Computed values

Crystal & Symmetry & Functional & Field gradient Vzz (Ac) [×10²¹ V/m²] & Field gradient's asymmetry (Ac) \\
\hline
K3Ce2AcS6 & C2/m, #12 & r2SCAN+rVV10 & 17.1 & 0.03 \\